Computed values

- hexagonal GaInO3, In 3d5/2 core level: HSE06 binding energy relative to the valence band maximum 439.18 eV
- C30H22Br8Cd2N4O12 (space group P-1): r²SCAN+rVV10 shifted to the HSE06 gap direct-transition absorption onset at α = 1 × 10⁴ cm⁻¹ 4.55 eV, calculated optical absorption onset relative to Eg 0.12 eV, direct-transition absorption onset at α = 10 × 10⁴ cm⁻¹ 4.82 eV, direct optical absorption coefficient α at λ = 589 nm 0.00 per μm, ideal solar conversion efficiency of a 0.5 micron thick PV cell without phonon-assisted absorption 0.0 %
- NSr4Tl2 (space group I41/amd, tetragonal): r2SCAN real part of the relative permittivity at 633 nm -1.1, Im(ε) at 633 nm 18
- AlPV6 (space group Pm-3, cubic): r2SCAN wavelength of the reflectance dip 520 nm, R_min at the reflectivity dip 56 %